ordered Zr₀.₇₅Ti₀.₂₅ (#194)
functional: r²SCAN
absorption of a small sphere in water (400 to 700 nm): 12 μm²/μm³
absorption of a small sphere in water (700 to 1350 nm): 3.8 μm²/μm³

ScAg₂Bi (#123)
functional: r²SCAN
absorption of a small sphere in water (400 to 700 nm): 15 μm²/μm³
absorption of a small sphere in water (700 to 1350 nm): 5.5 μm²/μm³

LaNiCN (#129)
functional: r²SCAN
absorption of a small sphere in water (400 to 700 nm): 14 μm²/μm³
absorption of a small sphere in water (700 to 1350 nm): 15 μm²/μm³

Ta₂ReBe₂ (#127)
functional: r²SCAN
absorption of a small sphere in water (400 to 700 nm): 10 μm²/μm³
absorption of a small sphere in water (700 to 1350 nm): 4.3 μm²/μm³

LaIr₂Al₂ (#129)
functional: r²SCAN
absorption of a small sphere in water (400 to 700 nm): 12 μm²/μm³
absorption of a small sphere in water (700 to 1350 nm): 4.9 μm²/μm³

ZrGa₃ (#221)
functional: r²SCAN
absorption of a small sphere in water (400 to 700 nm): 14 μm²/μm³
absorption of a small sphere in water (700 to 1350 nm): 3.5 μm²/μm³

SrRh2Al10 (Cmcm)
functional: r²SCAN
absorption of a small sphere in water (400 to 700 nm): 10 μm²/μm³
absorption of a small sphere in water (700 to 1350 nm): 3.2 μm²/μm³

Zr₄Rh₃Ge (#6)
functional: r²SCAN
absorption of a small sphere in water (400 to 700 nm): 12 μm²/μm³
absorption of a small sphere in water (700 to 1350 nm): 3.9 μm²/μm³

TiAgB (#164)
functional: r²SCAN
absorption of a small sphere in water (400 to 700 nm): 20 μm²/μm³
absorption of a small sphere in water (700 to 1350 nm): 4.5 μm²/μm³

Ba2RuIrGa6 (Fm-3m)
functional: r²SCAN
absorption of a small sphere in water (400 to 700 nm): 10 μm²/μm³
absorption of a small sphere in water (700 to 1350 nm): 4.7 μm²/μm³

LaNiCuZn (#160)
functional: r²SCAN
absorption of a small sphere in water (400 to 700 nm): 20 μm²/μm³
absorption of a small sphere in water (700 to 1350 nm): 5.1 μm²/μm³

MgSi (Cmcm)
functional: r²SCAN
absorption of a small sphere in water (400 to 700 nm): 8.5 μm²/μm³
absorption of a small sphere in water (700 to 1350 nm): 11 μm²/μm³

ZrTaAs (I4/mmm)
functional: r²SCAN
absorption of a small sphere in water (400 to 700 nm): 13 μm²/μm³
absorption of a small sphere in water (700 to 1350 nm): 5.1 μm²/μm³

Y4AgZn3 (R-3m)
functional: r²SCAN
absorption of a small sphere in water (400 to 700 nm): 19 μm²/μm³
absorption of a small sphere in water (700 to 1350 nm): 8.4 μm²/μm³

Ti3TaNb4 (Immm)
functional: r²SCAN
absorption of a small sphere in water (400 to 700 nm): 16 μm²/μm³
absorption of a small sphere in water (700 to 1350 nm): 4.0 μm²/μm³

Pd₂ZrSi (#63)
functional: r²SCAN
absorption of a small sphere in water (400 to 700 nm): 14 μm²/μm³
absorption of a small sphere in water (700 to 1350 nm): 4.8 μm²/μm³

NiGaGe (R-3m)
functional: r²SCAN
absorption of a small sphere in water (400 to 700 nm): 12 μm²/μm³
absorption of a small sphere in water (700 to 1350 nm): 6.5 μm²/μm³

Y2Ag2GeSi (P-6m2)
functional: r²SCAN
absorption of a small sphere in water (400 to 700 nm): 20 μm²/μm³
absorption of a small sphere in water (700 to 1350 nm): 3.9 μm²/μm³

Ca₃Zn₂Sn₄ (#12)
functional: r²SCAN
absorption of a small sphere in water (400 to 700 nm): 9.5 μm²/μm³
absorption of a small sphere in water (700 to 1350 nm): 3.2 μm²/μm³

YScRh₂ (#225)
functional: r²SCAN
absorption of a small sphere in water (400 to 700 nm): 23 μm²/μm³
absorption of a small sphere in water (700 to 1350 nm): 6.4 μm²/μm³

Ag₃Br₃F (#63)
functional: r2SCAN+rVV10
absorption of a small sphere in water (400 to 700 nm): 5.6 μm²/μm³
absorption of a small sphere in water (700 to 1350 nm): 25 μm²/μm³

YCoBN (#129)
functional: r²SCAN
absorption of a small sphere in water (400 to 700 nm): 19 μm²/μm³
absorption of a small sphere in water (700 to 1350 nm): 6.4 μm²/μm³

La₂CuAl₃ (#69)
functional: r²SCAN
absorption of a small sphere in water (400 to 700 nm): 19 μm²/μm³
absorption of a small sphere in water (700 to 1350 nm): 7.2 μm²/μm³

Y₃Pt₄Sn₄ (#71)
functional: r²SCAN
absorption of a small sphere in water (400 to 700 nm): 17 μm²/μm³
absorption of a small sphere in water (700 to 1350 nm): 6.5 μm²/μm³